1. tetragonal Dy2Au2Sn [P4_2/mnm, #136]: r2SCAN C11 135 GPa, C12 80.6 GPa, C13 64.9 GPa, C33 109 GPa, C44 47.8 GPa, C66 44.5 GPa
2. ZrTiV2O8 [P1]: HSE06 net magnetization 0.17 Bohr magnetons per atom